DFT results

Pd13Sn2 [P-1]; r2SCAN+rVV10; cell volume: 228.6 Å³; number of formula units Z: 1
Zr$_{2}$TaSiC$_{4}$ [P3m1, No. 156]; r2SCAN+rVV10; cell volume (8 atoms): 113.8 Å³
CsRb5Te3 [Pnma]; HSEsol; cell volume: 1744 Å³; number of formula units Z: 4
GeSi$_{5}$ [P2$_{1}$/m, No. 11]; PBEsol; cell volume (Z = 2): 245.2 Å³; volume per atom: 20.44 Å³
MgTi$_{2}$N$_{3}$ [C2/m, No. 12]; PBEsol; cell volume (24 atoms): 226.8 Å³
Zr3Zn2O [P4132]; r2SCAN; cell volume: 387.8 Å³; number of formula units Z: 4; volume per atom: 16.16 Å³
Ga$_{2}$SeS [P$\bar{6}$m2, No. 187]; rev-vdW-DF2; cell volume: 186.6 Å³; number of formula units Z: 2
TeAsCl [P3m1]; PET-MAD-S 1.6+D3(BJ) (machine-learned potential); cell volume: 80.21 Å³; number of atoms in the cell: 3
Ba3SrZn4O8 [Pm]; PBEsol; cell volume: 236.2 Å³; number of formula units Z: 1; volume per atom: 14.76 Å³
NdV$_{6}$Ge$_{5}$Si [Cmcm, No. 63]; PBE; cell volume: 816.9 Å³; number of atoms in the cell: 52
Ba$_{2}$LaTaO$_{6}$ [C2/m, No. 12]; MACE-MPA-0 (machine-learned potential); cell volume: 332.2 Å³; number of atoms in the cell: 20; volume per atom: 16.61 Å³
Sr$_{2}$MoOS$_{3}$ [P1, No. 1]; r2SCAN; cell volume: 1722 Å³; number of atoms in the cell: 77
Bi$_{2}$Te$_{2}$Se [P2$_{1}$/m, No. 11]; PBEsol; cell volume: 321.8 Å³; number of atoms in the cell: 10
K$_{2}$B$_{4}$O$_{7}$ [P$\bar{1}$, No. 2]; PBE; cell volume: 649.0 Å³; number of atoms in the cell: 52
C$_{6}$Cl$_{6}$ [P2$_{1}$/c, No. 14]; rVV10; cell volume (Z = 2): 430.2 Å³
Ga$_{3}$AlSb$_{4}$ [Amm2, No. 38]; PET-MAD-S 1.6 (machine-learned potential); cell volume: 465.2 Å³; number of formula units Z: 2
YAuAgAl [Imm2, No. 44]; r2SCAN; cell volume (8 atoms): 156.2 Å³; volume per atom: 19.53 Å³
NiSn [P63/mmc]; HSE06; cell volume: 67.53 Å³; number of formula units Z: 2; volume per atom: 16.88 Å³
scheelite HfGeO$_{4}$; HSE06; cell volume: 247.4 Å³; number of atoms in the cell: 24; volume per atom: 10.31 Å³
Ba$_{3}$Pb$_{2}$Cl$_{10}$ [R$\bar{3}$m, No. 166]; r2SCAN+rVV10; cell volume (hexagonal axes): 1375 Å³; number of formula units Z: 3
Sn$_{2}$CSi [P$\bar{6}$m2, No. 187]; HSE12s; cell volume: 169.9 Å³; number of formula units Z: 2
Ba$_{8}$RhPt$_{2}$Au [P2/m, No. 10]; r2SCAN; cell volume (12 atoms): 530.3 Å³
Pd$_{2}$CuSn [Pmmm, No. 47]; r2SCAN+rVV10; cell volume (Z = 4): 243.1 Å³
Cd$_{2}$ZnSeTe$_{2}$ [Cmc2$_{1}$, No. 36]; r2SCAN; cell volume (24 atoms): 734.4 Å³